[HSE06 + SOC] CuIn3P2S2 in P-4m2, conduction electrons: Seebeck coefficient at 900 K and a carrier concentration of 1e+18 cm⁻³ = -368 μV/K, Seebeck coefficient at 900 K and a carrier concentration of 1e+19 cm⁻³ = -186 μV/K, Seebeck coefficient at 900 K and a carrier concentration of 1e+20 cm⁻³ = -68 μV/K
[r2SCAN + SOC] tetragonal TlS in I4/mcm, holes (remark: The undoped crystal's own electrons and holes change the coefficient by 10 μV/K or more up to 10¹⁸ per cm³ at 600 K and up to 10¹⁹ at 900 K, and the second set's often at heavier doping and lower temperature too. Those values, of which some even have their sign reversed, hang on the gap, and on giving electrons and holes the same relaxation time. r2SCAN usually makes a gap too narrow. HSE06 gives these bands a gap of 1.04 eV): Seebeck coefficient at 900 K and a carrier concentration of 1e+18 cm⁻³ = -17 μV/K, Seebeck coefficient at 900 K and a carrier concentration of 1e+19 cm⁻³ = 315 μV/K, Seebeck coefficient at 900 K and a carrier concentration of 1e+20 cm⁻³ = 179 μV/K, Seebeck coefficient at 900 K and a carrier concentration of 1e+21 cm⁻³ = 55 μV/K
[r2SCAN + SOC] ThSiS in I4/mmm, conduction electrons (remark: The undoped crystal's own electrons and holes change the coefficient by 10 μV/K or more up to 10²¹ per cm³ at 300 K, up to 10²¹ at 600 K and up to 10²¹ at 900 K, and the second set's often at heavier doping and lower temperature too. Those values, of which some even have their sign reversed, hang on the overlap, and on giving electrons and holes the same relaxation time. r2SCAN can close a real gap. HSE06 gives these bands no gap): Seebeck coefficient at 900 K and a carrier concentration of 1e+18 cm⁻³ = 46 μV/K, Seebeck coefficient at 900 K and a carrier concentration of 1e+19 cm⁻³ = 46 μV/K, Seebeck coefficient at 900 K and a carrier concentration of 1e+20 cm⁻³ = 43 μV/K
[r2SCAN + SOC] Sr(OH)2·H2O in Pmc21, conduction electrons: Seebeck coefficient at 900 K and a carrier concentration of 1e+18 cm⁻³ = -549 μV/K, Seebeck coefficient at 900 K and a carrier concentration of 1e+19 cm⁻³ = -352 μV/K, Seebeck coefficient at 900 K and a carrier concentration of 1e+20 cm⁻³ = -168 μV/K
[HSE06 + SOC] tetragonal TlInSe2 in I4/mcm, electrons: Seebeck coefficient at 900 K and a carrier concentration of 1e+18 cm⁻³ = -516 μV/K, Seebeck coefficient at 900 K and a carrier concentration of 1e+19 cm⁻³ = -351 μV/K, Seebeck coefficient at 900 K and a carrier concentration of 1e+20 cm⁻³ = -174 μV/K
[r2SCAN + SOC] RhSbS4 in C2/m, holes in the valence band (remark: The undoped crystal's own electrons and holes change the coefficient by 10 μV/K or more up to 10¹⁸ per cm³ at 900 K, and the second set's often at heavier doping and lower temperature too. Those values hang on the gap, and on giving electrons and holes the same relaxation time. r2SCAN usually makes a gap too narrow. HSE06 gives these bands a gap of 1.69 eV): Seebeck coefficient at 900 K and a carrier concentration of 1e+18 cm⁻³ = 744 μV/K, Seebeck coefficient at 900 K and a carrier concentration of 1e+19 cm⁻³ = 614 μV/K, Seebeck coefficient at 900 K and a carrier concentration of 1e+20 cm⁻³ = 416 μV/K, Seebeck coefficient at 900 K and a carrier concentration of 1e+21 cm⁻³ = 218 μV/K
[r2SCAN + SOC] BaLaAgS3 in Cmcm, holes: Seebeck coefficient at 900 K and a carrier concentration of 1e+18 cm⁻³ = 761 μV/K, Seebeck coefficient at 900 K and a carrier concentration of 1e+19 cm⁻³ = 563 μV/K, Seebeck coefficient at 900 K and a carrier concentration of 1e+20 cm⁻³ = 367 μV/K, Seebeck coefficient at 900 K and a carrier concentration of 1e+21 cm⁻³ = 183 μV/K
[r2SCAN + SOC] Ag3In(AsO4)2 in C2/m, holes in the valence band (remark: The undoped crystal's own electrons and holes change the coefficient by 10 μV/K or more up to 10¹⁸ per cm³ at 600 K and up to 10¹⁹ at 900 K, and the second set's often at heavier doping and lower temperature too. Those values, of which some even have their sign reversed, hang on the gap, and on giving electrons and holes the same relaxation time. r2SCAN usually makes a gap too narrow. HSE06 gives these bands a gap of 2.00 eV): Seebeck coefficient at 900 K and a carrier concentration of 1e+18 cm⁻³ = -414 μV/K, Seebeck coefficient at 900 K and a carrier concentration of 1e+19 cm⁻³ = 208 μV/K, Seebeck coefficient at 900 K and a carrier concentration of 1e+20 cm⁻³ = 398 μV/K, Seebeck coefficient at 900 K and a carrier concentration of 1e+21 cm⁻³ = 203 μV/K
[r2SCAN + SOC] Sr2Ge3O8 in C2/m, electrons: Seebeck coefficient at 900 K and a carrier concentration of 1e+18 cm⁻³ = -514 μV/K, Seebeck coefficient at 900 K and a carrier concentration of 1e+19 cm⁻³ = -318 μV/K, Seebeck coefficient at 900 K and a carrier concentration of 1e+20 cm⁻³ = -140 μV/K
[HSE06 + SOC] NaGe3P3 in Pmc21, electrons: Seebeck coefficient at 900 K and a carrier concentration of 1e+18 cm⁻³ = -600 μV/K, Seebeck coefficient at 900 K and a carrier concentration of 1e+19 cm⁻³ = -407 μV/K, Seebeck coefficient at 900 K and a carrier concentration of 1e+20 cm⁻³ = -248 μV/K, Seebeck coefficient at 900 K and a carrier concentration of 1e+21 cm⁻³ = -145 μV/K
[HSE06 + SOC] strontium nitride fluoride in Fd-3m, holes in the valence band (remark: The holes are so heavy that they may hop rather than move in bands, which the calculation assumes): Seebeck coefficient at 900 K and a carrier concentration of 1e+18 cm⁻³ = 935 μV/K, Seebeck coefficient at 900 K and a carrier concentration of 1e+19 cm⁻³ = 737 μV/K, Seebeck coefficient at 900 K and a carrier concentration of 1e+20 cm⁻³ = 539 μV/K, Seebeck coefficient at 900 K and a carrier concentration of 1e+21 cm⁻³ = 343 μV/K
[HSE06 + SOC] strontium polonide in Fm-3m, conduction electrons: Seebeck coefficient at 900 K and a carrier concentration of 1e+18 cm⁻³ = -618 μV/K, Seebeck coefficient at 900 K and a carrier concentration of 1e+19 cm⁻³ = -420 μV/K, Seebeck coefficient at 900 K and a carrier concentration of 1e+20 cm⁻³ = -229 μV/K, Seebeck coefficient at 900 K and a carrier concentration of 1e+21 cm⁻³ = -80 μV/K